Simulation summary

compound & symmetry & system & method & remark & result \\
\hline
CaPd5 & P6/mmm & - & DFT (r2SCAN) & - & superconducting pairing gap 0.053 meV; London magnetic penetration depth 47 nm; coherence length 1200 nm; phonon-enhanced Sommerfeld coefficient 18 mJ/(K² mol of formula units); N_↑(E$_F$) + N_↓(E$_F$) 0.87 per eV per atom; Drude plasma energy 5.0 eV \\
Tm$_3$B$_5$O$_{12}$ & Pmna, orthorhombic & carbon incorporated on the oxygen sublattice (CO), site 4g at 0.25 0.34 0.25 & hybrid DFT (HSE06) & further charges may be stable; 4f levels left out & trap level E$_t$ − E$_v$ (4+/2+) 1.88 eV; trap depth E$_c$ − E$_t$ (4+/2+) 5.29 eV; trap level E$_t$ − E$_v$ (2+/+) 2.14 eV; trap depth E$_c$ − E$_t$ (2+/+) 5.03 eV; trap level E$_t$ − E$_v$ (+/0) 2.65 eV; trap depth E$_c$ − E$_t$ (+/0) 4.52 eV \\